Task: estimate the r2SCAN meta-GGA result for Y2Co3Ge [P63/mmc].
Answer: n(Ge 4p) per atom summed over filled states 3.3 and barycentre of the filled part of the Ge 4p band referenced to the Fermi energy -3.22 eV

Q: What does r2SCAN+U give for Ba$_{8}$FeNb$_{6}$O$_{24}$ [C2/m, no. 12]?
A: The n(Ba 5p) per atom summed over filled states is 5.9, the centre of gravity of the occupied Ba 5p states with respect to the top of the valence band is -11.98 eV, the n(Fe 3d) per atom summed over filled states is 6.1, the centre of gravity of the occupied Fe 3d states with respect to the top of the valence band is -3.61 eV, the n(Nb 4d) per atom summed over filled states is 2.6 and the centre of gravity of the occupied Nb 4d states with respect to the top of the valence band is -4.90 eV.

Q: What does r2SCAN meta-GGA give for ScRu$_{2}$Sn [P4/mmm, no. 123]?
A: The n(Sc 3d) per atom summed over filled states is 1.8, the barycentre of the filled part of the Sc 3d band referenced to the Fermi energy is -2.20 eV, the n(Ru 4d) per atom summed over filled states is 7.6, the barycentre of the filled part of the Ru 4d band referenced to the Fermi energy is -1.88 eV, the n(Sn 5s) per atom summed over filled states is 1.2 and the barycentre of the filled part of the Sn 5s band referenced to the Fermi energy is -8.38 eV.

Q: What does r2SCAN meta-GGA give for Tm$_{2}$Os$_{3}$Ga$_{10}$ [P4/mbm, no. 127]?
A: The n(Ga 4p) per atom summed over filled states is 2.1 and the barycentre of the filled part of the Ga 4p band referenced to the Fermi energy is -3.92 eV.

Task: estimate the r2SCAN meta-GGA result for KSb(SO4)2 [P21/c].
Answer: n(K 3p) per atom summed over filled states 6.0, centre of gravity of the occupied K 3p states with respect to the top of the valence band -10.36 eV, n(Sb 5s) per atom summed over filled states 1.7, centre of gravity of the occupied Sb 5s states with respect to the top of the valence band -5.64 eV, n(Sb 5p) per atom summed over filled states 1.4 and centre of gravity of the occupied Sb 5p states with respect to the top of the valence band -4.22 eV

Task: estimate the r2SCAN meta-GGA result for SrPd$_{6}$Pt$_{6}$ [Immm, no. 71].
Answer: n(Pd 4d) per atom summed over filled states 9.3, barycentre of the filled part of the Pd 4d band referenced to the Fermi energy -2.35 eV, n(Pt 5d) per atom summed over filled states 9.0 and barycentre of the filled part of the Pt 5d band referenced to the Fermi energy -3.26 eV

Q: What does r2SCAN+rVV10 give for C$_{3}$H$_{9}$Cl$_{3}$GaOP [Cc, no. 9]?
A: The n(C 2p) per atom summed over filled states is 3.6, the centre of gravity of the occupied C 2p states with respect to the top of the valence band is -3.30 eV, the n(P 3p) per atom summed over filled states is 2.0, the centre of gravity of the occupied P 3p states with respect to the top of the valence band is -5.29 eV, the n(O 2p) per atom summed over filled states is 4.9 and the centre of gravity of the occupied O 2p states with respect to the top of the valence band is -2.62 eV.

Q: What does r2SCAN meta-GGA give for Ca$_{2}$Cu$_{3}$Ga$_{4}$Al [P$\bar{4}$m2, no. 115]?
A: The n(Al 3p) per atom summed over filled states is 2.4 and the barycentre of the filled part of the Al 3p band referenced to the Fermi energy is -3.58 eV.

Task: estimate the r2SCAN meta-GGA result for LiCa$_{2}$IO$_{6}$ [P2$_{1}$/c, no. 14].
Answer: n(I 5p) per atom summed over filled states 1.4, centre of gravity of the occupied I 5p states with respect to the top of the valence band -5.63 eV, n(O 2p) per atom summed over filled states 5.1 and centre of gravity of the occupied O 2p states with respect to the top of the valence band -1.86 eV

Task: estimate the r2SCAN meta-GGA result for BaFeSi$_{3}$ [I4mm, no. 107].
Answer: n(Ba 5p) per atom summed over filled states 5.9, barycentre of the filled part of the Ba 5p band referenced to the Fermi energy -13.03 eV, n(Fe 3d) per atom summed over filled states 6.9, barycentre of the filled part of the Fe 3d band referenced to the Fermi energy -2.08 eV, n(Si 3p) per atom summed over filled states 3.0 and barycentre of the filled part of the Si 3p band referenced to the Fermi energy -3.25 eV

Q: What does r2SCAN+rVV10 give for Ba$_{3}$InN [P$\bar{1}$, no. 2]?
A: The n(N 2p) per atom summed over filled states is 4.7 and the barycentre of the filled part of the N 2p band referenced to the Fermi energy is -1.88 eV.

Q: What does r2SCAN meta-GGA give for Na$_{2}$ThUN$_{4}$ [P2/m, no. 10]?
A: The n(U 5f) per atom summed over filled states is 2.6, the centre of gravity of the occupied U 5f states with respect to the top of the valence band is -1.43 eV, the n(N 2p) per atom summed over filled states is 3.9 and the centre of gravity of the occupied N 2p states with respect to the top of the valence band is -1.88 eV.

Task: estimate the r2SCAN meta-GGA result for CaAgScS$_{3}$ [P2$_{1}$/m, no. 11].
Answer: n(Ag 4d) per atom summed over filled states 9.7, centre of gravity of the occupied Ag 4d states with respect to the top of the valence band -4.44 eV, n(Sc 3d) per atom summed over filled states 1.6, n(S 3p) per atom summed over filled states 5.0 and centre of gravity of the occupied S 3p states with respect to the top of the valence band -2.89 eV

Task: estimate the r2SCAN meta-GGA result for Rb$_{2}$GeB$_{4}$O$_{9}$ [P2$_{1}$, no. 4].
Answer: n(B 2p) per atom summed over filled states 1.1, centre of gravity of the occupied B 2p states with respect to the top of the valence band -5.02 eV, n(O 2p) per atom summed over filled states 5.0 and centre of gravity of the occupied O 2p states with respect to the top of the valence band -3.03 eV

Task: estimate the r2SCAN+rVV10 result for Ag$_{3}$ReCl$_{8}$ [C222, no. 21].
Answer: n(Ag 4d) per atom summed over filled states 9.8, barycentre of the filled part of the Ag 4d band referenced to the Fermi energy -2.58 eV, n(Re 5d) per atom summed over filled states 4.9, barycentre of the filled part of the Re 5d band referenced to the Fermi energy -3.63 eV, n(Cl 3p) per atom summed over filled states 5.4 and barycentre of the filled part of the Cl 3p band referenced to the Fermi energy -3.30 eV

Q: What does r2SCAN meta-GGA give for Dy$_{6}$Co$_{2}$Al [Immm, no. 71]?
A: The n(Dy 5d) per atom summed over filled states is 2.1, the barycentre of the filled part of the Dy 5d band referenced to the Fermi energy is -1.51 eV, the n(Co 3d) per atom summed over filled states is 7.9, the barycentre of the filled part of the Co 3d band referenced to the Fermi energy is -1.64 eV, the n(Al 3p) per atom summed over filled states is 2.5 and the barycentre of the filled part of the Al 3p band referenced to the Fermi energy is -1.65 eV.